[r2SCAN meta-GGA] calcium scandium iridium oxide CaScIrO6 in No. 163, (10-12) facet, outermost layer O, subsurface O, O and O: Ir magnetic moment (topmost sites, within atomic spheres) = 0.55 Bohr magnetons
[r2SCAN meta-GGA] lanthanum silicide La5Si3 in No. 140, (101) facet, outermost layer a half-occupied layer of La, subsurface La and Si: La magnetic moment (topmost sites, within atomic spheres) = 0.14 Bohr magnetons
[r2SCAN+rVV10] C10H12MnN2O6 in No. 15, (100) facet, outermost layer a half-occupied layer of H, subsurface H: Mn magnetic moment (topmost sites, within atomic spheres) = 4.22 Bohr magnetons
[r2SCAN+U] MgV2O4 in I41/a, (101) surface, ending in half a plane of V over Mg: V magnetic moment (topmost sites, within atomic spheres) = 1.88 Bohr magnetons
[r2SCAN meta-GGA] spinel-type Fe2AlO4, (111) facet, outermost layer a half-occupied layer of Fe, subsurface Al: Fe magnetic moment (topmost sites, within atomic spheres) = 3.20 Bohr magnetons
[r2SCAN meta-GGA] half-Heusler MnIrSb in F-43m, (110) surface, ending in MnIrSb over MnIrSb: Mn magnetic moment (topmost sites, within atomic spheres) = 4.09 Bohr magnetons
[r2SCAN+rVV10] ReOF4 in C2/c, (100) surface, ending in 2 F over OF: Re magnetic moment (topmost sites, within atomic spheres) = 0.34 Bohr magnetons
[r2SCAN+rVV10] gold fluoride Au3F8 in No. 14, (10-1) facet, outermost layer F, subsurface AuF2, F and Au: Au magnetic moment (topmost sites, within atomic spheres) = 0.02 Bohr magnetons
[r2SCAN meta-GGA] La5V3O7S6 in No. 59, (011) facet, outermost layer S, subsurface O (out of OS), V (out of VO), a half-occupied layer of La, O (out of VO), LaOS, S (out of OS) and O: V magnetic moment (topmost sites, within atomic spheres) = 0.71 Bohr magnetons